Calculated properties

With r2SCAN+rVV10, against HSE06's band edges, we obtain for interstitial H in InSiAs (Imm2) a depth of the deepest CTL from the closest band edge of 0.53 eV, a donor depth below Ec of 0.53 eV, an acceptor CTL w.r.t. VBM of 0.64 eV and an E_f(H_i⁺, EF = E_VBM) of 1.00 eV. With r2SCAN+rVV10, against HSE06's band edges, we obtain for Pd on Ag's site in AgCdBeAlS4 (Pc) a depth of the deepest CTL from the closest band edge of 1.41 eV, a donor depth below Ec of 2.50 eV, an acceptor CTL w.r.t. VBM of 1.96 eV, a defect capture barrier Eb (classical) of 1.62 eV and an acceptor PL peak energy of 1.57 eV. Calculations on Rh vacancy in Sc3RhO6 (R-3) with r2SCAN, against HSE06's band edges yield a depth of the deepest CTL from the closest band edge of 1.11 eV. Calculations on a hydrogen interstitial defect in ordered Mg0.25Hg0.75Se (P-43m, cubic) with a hydrogen-like model (on r2SCAN+rVV10's band mass) (remark: a hydrogen-like estimate) yield a depth of the deepest CTL from the closest band edge of 0.00 eV and a donor depth below Ec of 0.00 eV. Calculations on gallium on the germanium site in Ge1 O5 Sn3 (P2_1, monoclinic) with r2SCAN, against HSE06's band edges yield a depth of the deepest CTL from the closest band edge of 0.22 eV and a gallium acceptor ionization energy of 0.22 eV.